formula, space group, theory, logarithmic mean energy of the phonons that couple [meV], London penetration depth without defects in r2SCAN [nm], coherence length without defects in r2SCAN [nm], product of λ and the phonons' mean square energy in r2SCAN [meV²]
CuBe3, I4/mmm, DFT-r2SCAN, 34.5, 28, 4760, 792